With mTASK, we obtain for cotunnite hafnium oxide ((001) biaxial strain, ε = +1.5%) an electron effective mass of 0.95 electron masses.
Calculations on Al₂GeO₈Sc₂ (C2/m) with DFT (LDA) yield an electron effective mass of 0.58 electron masses.
Calculations on CNa₃O₇PV (P2₁/m) with r²SCAN+U yield an electron effective mass of 0.63 electron masses.
With rVV10, we obtain for C₉H₅N (P1̄) (remark: doubtful) an electron effective mass of 2.04 electron masses.
With DFT-r2SCAN, we obtain for La₂S₆ScY (P2₁/c) an electron effective mass of 1.50 electron masses.
Calculations on C₁₃H₁₄O₅ (P2₁) with r²SCAN+rVV10 yield an electron effective mass of 7.40 electron masses.
With DFT-r2SCAN, we obtain for NpO₆SrZr (P3̄1c) an electron effective mass of 26.00 electron masses.
With DFT-r2SCAN, we obtain for CdNa₂S₂ (P3m1) an electron effective mass of 0.19 electron masses.
Calculations on N₂NiS₂ (C2/m) with r²SCAN+rVV10 yield an electron effective mass of 0.95 electron masses.
Calculations on AmCs₄O₄ (C2/m) with DFT-r2SCAN yield an electron effective mass of 4.30 electron masses.
Calculations on ordered Mg₀.₆Zn₀.₄Se (I4̄m2) with DFT-r2SCAN yield an electron effective mass of 0.18 electron masses.
Calculations on Al₂MgSe₄ (I4̄) with DFT-HSE06 yield an electron effective mass of 0.24 electron masses.
With r²SCAN+rVV10, we obtain for F₄O₂TeTl₂ (C2/m) an electron effective mass of 0.94 electron masses.
Calculations on Ba4SbSe2Br (I4/mmm) with r²SCAN+rVV10 yield an electron effective mass of 0.38 electron masses.
Calculations on Cu₃K₇O₈ (P1̄) with DFT-r2SCAN yield an electron effective mass of 6.10 electron masses.
With DFT-r2SCAN, we obtain for Bi₁₇O₄₃P₅Pb₅ (Cm) an electron effective mass of 0.54 electron masses.
Calculations on ordered FeAs₁.₅P₀.₅ (Pm) with DFT-r2SCAN yield an electron effective mass of 1.30 electron masses.
With DFT-r2SCAN, we obtain for BrN₃Pb (Pnma) an electron effective mass of 0.75 electron masses.
Calculations on As₂HgRb₄ (R3̄m) with r²SCAN+rVV10 yield an electron effective mass of 0.28 electron masses.
With DFT-PBEsol, we obtain for CdN₆ (C2) an electron effective mass of 0.87 electron masses.
Calculations on breathing pyrochlore Cr₄CuInSe₈ with DFT-r2SCAN yield an electron effective mass of 0.14 electron masses.
With r²SCAN+rVV10, we obtain for KPmIn2I6 (R3) an electron effective mass of 2.70 electron masses.
Calculations on C₁₄H₁₈Br₂At₂N₂ (P1̄) (at p = 1.5 GPa) with DFT-HSE06 (remark: doubtful) yield an electron effective mass of 4.51 electron masses.
With HLE16, we obtain for Au₂K₂Te₄Zr (C2) an electron effective mass of 4.33 electron masses.
Calculations on MgO₆SiY₂ (I4/m) with DFT-r2SCAN yield an electron effective mass of 0.65 electron masses.
Calculations on ordered Sc₀.₅In₀.₅N (Pmma) with rev-vdW-DF2 yield an electron effective mass of 0.24 electron masses.
With HISS, we obtain for Cd₂CuInS₄ (I4̄2m) an electron effective mass of 0.18 electron masses.
With rVV10, we obtain for Pb₃Te₅Zn₂ (R3m) an electron effective mass of 0.16 electron masses.
With r²SCAN+D4, we obtain for Mg₂Se₂Te₃Zn₃ (R3m) an electron effective mass of 0.20 electron masses.
With r²SCAN+rVV10, we obtain for C₁₂H₁₁Br₂HgN₃O₂ (P1̄) an electron effective mass of 5.50 electron masses.
Calculations on Al₃GaN₅Sc (Imm2) with DFT-r2SCAN yield an electron effective mass of 0.53 electron masses.
Calculations on NpO₆PtSr₂ (C2/m) with DFT-r2SCAN yield an electron effective mass of 1.80 electron masses.